First-principles data

Within DFT (PBEsol), CdHgSSe (#156) is found to have a cell volume of 107.5 Å³ and a number of formula units Z of 1.

SbAlSe3 (R3m) was studied in optB86b-vdW, where its unit cell volume (hexagonal axes) equals 362.1 Å³ and its number of atoms in the cell equals 15.